Computed values

hybrid DFT (HSE06) run on Magnéli phase V5O9 finished: calculated electronic band gap = 0.8 eV [expt.: band gap 0.2 eV]
hybrid DFT (HSE06) run on Ag1 F3 Zn1 (space group Cmcm) finished: calculated electronic band gap = 3.5 eV